formula  space group  theory  result
fluorite-type SnO2  -  rev-vdW-DF2  cell volume 139.9 Å³; number of formula units Z 4; volume per atom 11.66 Å³
rhombohedral Hf7Rh6  R-3m  SevenNet-0 (machine-learned potential)  unit cell volume (hexagonal axes) 703.0 Å³; number of atoms in the cell 39
Ga3AlNP3  Amm2  GAM  unit cell volume (16 atoms) 292.3 Å³
tetragonal VO2  I4/m  r²SCAN+U  unit cell volume (24 atoms) 288.7 Å³; volume per atom 12.03 Å³
orthorhombic Pd2Si  Pnma  DFT-r2SCAN  cell volume (Z = 4) 170.4 Å³
ferroelectric NaNO2  -  DFT (LDA)  unit-cell volume 96.48 Å³; number of formula units Z 2
trigonal C3Si  P3m1  PBE+D3  unit-cell volume (Z = 1) 32.34 Å³
cubic Zr3TiO8  P-43m  PBEsol+U  unit-cell volume 128.9 Å³; number of formula units Z 1; volume per atom 10.74 Å³
Pb3Si5C4Ge4  Pm  PET-OMAD-S (machine-learned potential)  volume of the unit cell (Z = 1) 279.6 Å³
triclinic MgS2O7  P-1  DFT-r2SCAN  unit cell volume 270.2 Å³; number of formula units Z 2; volume per atom 13.51 Å³
Ga2AlP2As  P3m1  PET-OMat-S (machine-learned potential)  volume of the unit cell 130.6 Å³; number of formula units Z 1; volume per atom 21.76 Å³
tetragonal NiWO4  P42/m  DFT-PBE  volume of the conventional unit cell (Z = 2) 278.0 Å³
tetragonal Zr4NbGa3  I4/mmm  DFT-PBEsol  cell volume (16 atoms) 297.3 Å³
RhCuAl2  P4/mmm  PET-OMat-S (machine-learned potential)  volume of the conventional unit cell (Z = 1) 53.78 Å³
tetragonal Cs3RbTeHI  I4mm  DFT-HSE06  volume of the unit cell 660.1 Å³; number of formula units Z 2
trigonal AuCu3Sn4  P-3m1  DFT-r2SCAN  volume of the conventional unit cell 156.9 Å³; number of formula units Z 1